DFT results

r²SCAN+rVV10 run on Ag3FrK2P2 (No. 166) finished: nearest neighbours (Ag–P) = 2.45 Å, nearest neighbours (K–P) = 3.36 Å, nearest neighbours (Fr–K) = 3.80 Å
r2SCAN run on Rh2Sn (No. 62) finished: sizes of spin moments (with spin-orbit coupling, Rh) = 0.18 μB, net spin moment (with spin-orbit coupling) = 0.32 μB per formula unit
r2SCAN run on Be4B on ZnO(10-10) finished: interface energy = -1.93 J/m²
r2SCAN run on Cu2GaNi9 (No. 123) finished: mean Bader charge (Ni) = -0.06 e, mean Bader charge (Cu) = 0.05 e, mean Bader charge (Ga) = 0.45 e